crystal	space group	functional	Fermi-level density of states [per eV per atom]
CoSc₂Si₂	Pbam, orthorhombic	r²SCAN	0.50